Computed values

[r²SCANh] wurtzite-derived Mg2SbN3 (Cmc2_1), -2.4% uniaxial strain along [001], other dimensions held: theoretical minimum direct band gap = 2.692 eV
[r²SCAN with spin–orbit coupling] CdAg2O4 (I4_1/a), p-type conduction (remark: The undoped crystal's own electrons and holes change the coefficient by 10 μV/K or more up to 10¹⁹ per cm³ at 900 K, and the second set's often at heavier doping and lower temperature too. Those values, of which some even have their sign reversed, hang on the gap, and on giving electrons and holes the same relaxation time. r2SCAN usually makes a gap too narrow. HSE06 gives these bands a gap of 2.15 eV; The holes are so heavy that they may hop rather than move in bands, which the calculation assumes): S (600 K, doping 1e+18 cm⁻³) = 855 μV K⁻¹, S (600 K, doping 1e+19 cm⁻³) = 660 μV K⁻¹, S (600 K, doping 1e+20 cm⁻³) = 462 μV K⁻¹, S (600 K, doping 1e+21 cm⁻³) = 264 μV K⁻¹
[r²SCAN+rVV10] CdRb2Cs2P2 (R-3m): in-plane (ab) hole effective mass = 2.1 m_e, hole eff. mass (c direction) = 21 m_e
[DFT-r2SCAN] In3Si23 (Pm-3n), at 300 K: phonon frequency at which cumulative κ_lat reaches 50% of the total = 208 cm⁻¹, phonon frequency at which cumulative κ_lat reaches 90% of the total = 257 cm⁻¹
[DFT-r2SCAN] CuBaP2O7 (P-1): stiffness matrix element C44 = 28.7 GPa, stiffness matrix element C55 = 28.7 GPa, stiffness matrix element C66 = 20.1 GPa, stiffness matrix element C14 = 2.9 GPa, stiffness matrix element C15 = 0.2 GPa, stiffness matrix element C16 = -5.7 GPa
[HSE06 with spin–orbit coupling] Sn3SeS2 (P-3m1), holes: S (900 K, doping 1e+18 cm⁻³) = -14 μV K⁻¹, S (900 K, doping 1e+19 cm⁻³) = 14 μV K⁻¹, S (900 K, doping 1e+20 cm⁻³) = 139 μV K⁻¹, S (900 K, doping 1e+21 cm⁻³) = 89 μV K⁻¹
[r²SCAN+rVV10] PtMgSe2 (Immm): DOS(E_F) (with SOC) = 0.07 per eV per atom
[DFT-PBEsol] Cd3SSeTe (Imm2), on the lattice of Hg3SSeTe: lowest zone-center optical phonon frequency (negative if imaginary) = 36.52 cm⁻¹
[DFT-r2SCAN] Fe6ScGe6 (P6/mmm): bulk modulus = 133 GPa
[DFT-r2SCAN] AlGa3Cu4Se8 (P1) (remark: signs depend on the cell's orientation): piezoelectric matrix element e31 (stress-charge form) = 0.00 C m⁻², piezoelectric matrix element e32 (stress-charge form) = 0.01 C m⁻², piezoelectric matrix element e33 (stress-charge form) = -0.01 C m⁻², piezoelectric matrix element e34 (stress-charge form) = 0.01 C m⁻², piezoelectric matrix element e35 (stress-charge form) = -0.01 C m⁻², piezoelectric matrix element e36 (stress-charge form) = 0.00 C m⁻²
[DFT-HSE06] Si2N2O, C_i diffusion, orthorhombic, neutral (remark: At the highest saddle the closed shell isn't the lowest electronic state; this method missed its lab check): E_m (3D) = 3.64 eV
[r²SCAN+rVV10] VS4Br (C2/c): NN S–S separation = 2.05 Å, nearest-neighbour V–S distance = 2.37 Å, NN Br–Br separation = 3.00 Å
[DFT-r2SCAN] CsCl-type HgMg: reflectance trough wavelength = 430 nm, reflectivity at the dip = 59 %
[DFT-HSE06] rutile SnO2 (P42/mnm), Al on Sn's site next to N on O's site (remark: the host may rearrange around Al_Sn–N_O(0)): metastable (0/+) level relative to the valence band maximum = 1.88 eV, metastable (0/+) level's depth below the conduction band minimum = 0.96 eV, metastable (-/0) level relative to the valence band maximum = 1.29 eV, metastable (-/0) level's depth below the conduction band minimum = 1.55 eV
[HSE06+BSE] Sc4CaSrO8 (F-43m): E_b^exc of the direct-exciton ground state = 0.885 eV, optical gap (lowest bright exciton) = 4.937 eV, index of refraction n at a wavelength of 589 nm accounting for electron-hole attraction = 1.971
[r²SCAN+rVV10] AsF5 (R32), (01-15) surface: surface ionization energy = 10.6 eV
[DFT-r2SCAN] NdNi5Sn (P63/mmc): average Bader charge of Nd = 1.48 e, average Bader charge of Ni = -0.32 e, average Bader charge of Sn = 0.14 e
[DFT-r2SCAN] Mn8TiZr3 (P3m1): average Bader charge of Zr = 1.16 e, average Bader charge of Ti = 1.07 e, average Bader charge of Mn = -0.57 e
[r²SCAN with spin–orbit coupling] RhVTi2 (P4/mmm): magnetocrystalline anisotropy K = -0.11 MJ/m³, magnetic anisotropy energy (MAE) = -0.040 meV per magnetic atom
[r²SCAN with spin–orbit coupling] skutterudite CoAs3 (remark: The undoped crystal's own electrons and holes change the coefficient by 10 μV/K or more up to 10¹⁹ per cm³ at 600 K and up to 10¹⁹ at 900 K, and the second set's often at heavier doping and lower temperature too. Those values hang on the gap, and on giving electrons and holes the same relaxation time. r2SCAN usually makes a gap too narrow. HSE06 gives these bands a gap of 0.58 eV): undoped Seebeck coefficient at 300 K = 193 μV K⁻¹, undoped Seebeck coefficient at 600 K = 99 μV K⁻¹, undoped Seebeck coefficient at 900 K = 76 μV K⁻¹
[r²SCAN+rVV10] BiCa2As2 (P4/mbm): orbital-resolved DOS at E_F for Ca 3d (eV⁻¹ per Ca atom) = 0.13, orbital-resolved DOS at E_F for Bi 6s (eV⁻¹ per Bi atom) = 0.078, orbital-resolved DOS at E_F for Bi 6p (eV⁻¹ per Bi atom) = 0.19, orbital-resolved DOS at E_F for As 4s (eV⁻¹ per As atom) = 0.004, orbital-resolved DOS at E_F for As 4p (eV⁻¹ per As atom) = 0.44
[r²SCAN+rVV10 shifted to the HSE06 gap] ThMgRb2Te4 (P2/m): static refractive index n(0) = 2.49, electronic part of the relative permittivity (ε_el) = 6.19, index of refraction at 589 nm = 2.81, long-wavelength birefringence = 0.167, 589 nm birefringence = 0.324, direct optical absorption onset E_onset at 1 μm⁻¹ = 2.40 eV
[DFT-r2SCAN] SnPd9Mg2 (P4/mmm): worst-axis ρ_0λ = 13.2 ×10⁻¹⁶ Ω m²
[DFT-r2SCAN] SnInPtCa (Amm2): average Bader charge of Ca = 1.39 e, average Bader charge of Pt = -1.57 e, average Bader charge of In = 0.16 e, average Bader charge of Sn = 0.01 e
[r²SCAN+rVV10] C14H8CuF4O5 (P-1): average Bader charge of Cu = 1.21 e, average Bader charge of H = 0.23 e, average Bader charge of C = 0.41 e, average Bader charge of O = -1.20 e, average Bader charge of F = -0.69 e
[r²SCAN+rVV10] YbRbS2(0001) slab (R-3m), outermost layer a half-occupied layer of Rb, subsurface S: surface energy = 0.6 J m⁻²
[r²SCAN+rVV10] VSb3Se8 (R-3m): rigidity modulus = 20.9 GPa, E = 52.1 GPa, Poisson's coefficient ν = 0.25, volumetric mass density = 5.64 g/cm3, B = 27.4 GPa, universal anisotropy index A^U = 3.4
[DFT-r2SCAN] Zn3PtIr2Zr3 (P-62m), 193Ir Mössbauer spectroscopy: isomer shift at Ir nuclei with respect to a metallic Ir absorber = 1.92 mm/s
[DFT-r2SCAN] Co2CrAl (Fm-3m): real part of the dielectric constant at a wavelength of 633 nm = 19, ε_2 at 633 nm = 18
[r²SCAN+rVV10] hexagonal carbon(0001) on top of zircon-type yttrium orthovanadate (100) (remark: this method failed a lab check: work of separation): separation work = 0.297 J m⁻²
[r²SCAN+rVV10] TiCaSb2 (R-3m): cell volume per atom = 26 Å3/atom
[DFT-r2SCAN] a-La18.18Si18.18O63.64, Yb_La, mean over sites, Fermi level at the valence band's top, against fcc Yb and double hcp La (remark: the same calculation in HSE06 failed its lab check; a learned potential made the glass): ΔE_f (charge state +1) = 1.03 eV, ΔE_f (charge state 0) = 1.14 eV, ΔE_f (charge state -1) = 4.19 eV